With r2SCAN meta-GGA, we obtain for LuRhH6 [F-43m] a total magnetic moment of 0.00 μB per formula unit.